| Compound | Space group | Case | Theory | Result |
|---|---|---|---|---|
| B₃As₂Sb | I-4m2, tetragonal | +4.5% shear strain between [001] and [110] | r²SCAN | ⟨d_NN⟩ 2.101 Å; shortest center-to-vertex distance in the B coordination polyhedron 2.078 Å; longest B–neighbour distance in the first coordination sphere 2.245 Å |
| Ir₂Ba₂As₂N | P-1, triclinic | recoil-free γ-ray resonance absorption by iridium-193 | r²SCAN | Ir Mössbauer isomer shift with respect to iridium metal 0.10 mm/s |